Calculated properties

According to DFT-r2SCAN, tetragonal La2Pt4SnSi3 (space group P-4m2, #115) has an EFG V_zz (La) of 6.61 ×10²¹ V/m², a La-site field-gradient asymmetry parameter of 0.11, an unsigned quadrupole coupling constant (QCC) of La of 32.9 MHz, a La NQR frequency ν_NQR (highest line) of 7.05 MHz, an EFG V_zz (Sn) of -15.0 ×10²¹ V/m² and a Sn-site field-gradient asymmetry parameter of 0.00.
According to r²SCAN+rVV10, the (112) surface of In4SnSb2Se (space group I-42m) has a specific surface energy of 0.56 J m-2.
At the EAM (force field) level, monoclinic Ag7Pt (space group C2/m, #12) shows a lowest optical phonon frequency at Γ (imaginary shown as negative) of 54.17 1/cm.
At the r²SCAN + spin-orbit coupling level, half-Heusler NbIrGe (remark: The undoped crystal's own electrons and holes change the coefficient by 10 μV/K or more up to 10¹⁹ per cm³ at 900 K, and the second set's often at heavier doping and lower temperature too. Those values hang on the gap, and on giving electrons and holes the same relaxation time. HSE06 gives these bands a gap of 1.27 eV) shows an intrinsic carrier concentration at 600 K of 3.8e+16 cm⁻³ and an intrinsic carrier concentration at 900 K of 1.1e+18 cm⁻³.
At the r²SCAN+rVV10 level, tetragonal Ba4In2Te2Se5 (space group P4/mbm, #127) shows a 11 component of the elastic stiffness tensor in Voigt notation of 53.3 GPa, a 12 component of the elastic stiffness tensor in Voigt notation of 24.5 GPa, a 13 component of the elastic stiffness tensor in Voigt notation of 19.9 GPa, a 33 component of the elastic stiffness tensor in Voigt notation of 70.2 GPa, a 44 component of the elastic stiffness tensor in Voigt notation of 15.8 GPa and a 66 component of the elastic stiffness tensor in Voigt notation of 22.6 GPa.
At the DFT-r2SCAN level, Fe migration by the interstitial mechanism in Al2O3 (space group C2/m) (θ-phase, charge +3, unpaired electrons: 5) shows a migration barrier along [0 1 0] of 0.63 eV, an E_m in the (1 0 0) plane (upper bound) of 1.25 eV and a migration barrier ΔE_m in all three dimensions (upper limit) of 1.35 eV.
At the DFT-HSE06 level, Fe4IrNiGe2 (space group P-4m2) shows a magnetic moment of 1.49 μB/atom.
According to DFT-r2SCAN, rhombohedral gadolinium scandium oxide (space group R-3, #148) (temp. 600 K) has a median mean free path Λ of thermal energy carriers of 36 nm, a median v_g of heat-carrying phonons of 3.1 km s⁻¹ and a median relaxation time of heat-carrying phonons of 9.0 ps.
At the r²SCAN+rVV10 level, triclinic C10H16O4 (space group P-1, #2) shows an incompressibility of 16 GPa.
According to DFT-HSE06, triclinic C11H18CdO10 (space group P-1, #2) has a calculated band-gap energy of 4.93 eV.
According to DFT-PBEsol, the tetragonal BaMg2AuSi (100) surface (space group I4mm, #107) (thickness t = 4.5 Å) (remark: doubtful) has a density of electronic states g(E) within roughly 0.2 eV on either side of the Fermi level of 0.652 states/eV per atom.
At the DFT-r2SCAN level, rhombohedral K4Rh3IrS8 (space group R-3m, #166) shows an n-type DOS effective mass of 1.2 m₀, an effective density of states for electrons at T = 300 K of 3.5e+19 cm⁻³, a ΔE to next CB of 0.13 eV, a hole eff. mass of 1.4 m₀, a valence-band density-of-states effective mass of 5.4 m₀ and a VB effective density of states at 300 K of 3.2e+20 cm⁻³.
At the r²SCAN+D3(BJ) level, an isolated sheet of monoclinic PbMn2Br6 (space group C2/m, #12) (2-layer-thick film) shows a cleaving energy of 0.20 J m-2.
According to r²SCAN+rVV10, the monoclinic Y6Bi5Se (131) surface (space group C2/m, #12) (Y6Bi5Se termination above Y6Bi5Se) has a specific surface energy of 0.66 J m-2.
At the r²SCAN with HSE06 band edges level, the point defect N_O in orthorhombic Dy2OS2 (space group Pnma, #62) shows a number of unpaired electrons (q = +1) of 0.00, a number of unpaired electrons (q = 0) of 1 and a number of unpaired electrons (q = -1) of 0.00.
According to DFT-r2SCAN, cubic CoPtZnAl (space group F-43m, #216) has a DOS at E_F with SOC of 0.21 per eV per atom and an atomisation energy per atom including spin-orbit effects of 4.29 eV/atom.
According to DFT-r2SCAN, tetragonal CuPO4 (space group I-4, #82) has a m_h (∥ ab) of 1.8 m₀ and a m_h* along c of 5.7 m₀.
At the DFT-HSE06 level, YbBeH4 (space group C2/c) shows a calculated band-gap energy of 1.15 eV.
At the r²SCAN+rVV10 level, orthorhombic strontium pyroniobate (010) covered by cubic calcium selenide (100) shows a work of interfacial separation of 0.51 J m-2, a closest atomic contact across the interface of 2.41 angstrom and an interface dipole potential of 0.25 eV.
At the r²SCAN with HSE06 band edges level, the zinc oxide (0001)–NbRh3 interface (remark: this method failed its lab check) shows an electron injection barrier of 0.25 eV and a hole injection barrier of 2.25 eV.
At the HSE06 + spin-orbit coupling level, holes in Rb3Au3Sb2 (space group R-3m) shows a thermopower S with 1e+18 carriers/cm³ at 300 K of 612 μV/K, a thermopower S with 1e+19 carriers/cm³ at 300 K of 414 μV/K, a thermopower S with 1e+20 carriers/cm³ at 300 K of 219 μV/K and a thermopower S with 1e+21 carriers/cm³ at 300 K of 48 μV/K.
According to DFT-r2SCAN, the orthorhombic NFO (110) surface (space group Imma, #74) (remark: may be polar) has a specific surface energy of 1.47 J m-2.
At the DFT (LDA) level, wolframite-type ScTaO4 (space group P2/c) (-3% uniaxial strain along [010]) shows a cell volume per atom of 11.2 Å^3/atom.
According to r²SCAN+rVV10, amorphous Al0.93Si0.07Ox (remark: a learned potential made the glass) has an ε_∞ of 2.82 and an ε_s of 8.67.
At the r²SCAN+rVV10 level, amorphous silicon lanthanum oxynitride (Si0.92La0.08O0.518N0.962) (remark: a learned potential made the glass) shows a site-averaged La Born charge of 3.99 e, a site-averaged N Born charge of -2.37 e, a site-averaged O Born charge of -2.00 e and a site-averaged Si Born charge of 3.26 e.
According to DFT-r2SCAN, the orthorhombic ruthenium monoarsenide (100) surface (space group Pnma, #62) (As termination above As) has a work function φ of 5.11 eV.
At the DFT-HSE06 level, triclinic BaCuAgGeS3Se (space group P1, #1) (cell parameters taken from SrCuAgGeS3Se) shows a lowest optical phonon frequency at Γ (imaginary shown as negative) of 33.12 1/cm.
At the r²SCAN + spin-orbit coupling level, hexagonal Ti3FePd2Al3 (space group P-62m, #189) shows a magnetocrystalline anisotropy (MCA) of -0.12 meV per magnetic atom and a spin magnetization of 0.14 T.
At the r²SCAN with HSE06 band edges level, the point defect Ti_i in cubic Sr6TiO8 (space group Fm-3m, #225) (Δμ at the growth limit of lowest defect ΔH_f) (remark: further charges may be stable) shows a formation energy in the +4 charge state with the Fermi level at the valence band maximum of -12.92 eV, a formation energy in the +3 charge state with the Fermi level at the valence band maximum of -10.55 eV and a formation energy in the +2 charge state with the Fermi level at the valence band maximum of -6.89 eV.
According to r²SCAN+rVV10, monoclinic MnSbSe4 (space group P2/m, #10) has a Mn 3d orbital occupancy per atom of 5.4, an occupied Mn 3d band centre relative to E_F of -3.55 eV, a Sb 5s orbital occupancy per atom of 1.7, an occupied Sb 5s band centre relative to E_F of -9.61 eV, a Sb 5p orbital occupancy per atom of 2.6 and a Se 4p orbital occupancy per atom of 4.4.
According to HSE06 with spin-orbit coupling where it matters, at 300 K, SiP (space group P-6c2) (carriers: electrons) has a conduction-band DOS effective mass from HSE06 of 3.15 m₀.
At the rVV10 level, rhombohedral SnSb2S2Te2 (space group R3m, #160) shows a cell volume per atom of 29.5 Å^3/atom.